DFT results

## Cs2KMnF6 in Fm-3m, No. 225
MS2 results
μ_spin(Mn): 3.22 μ_B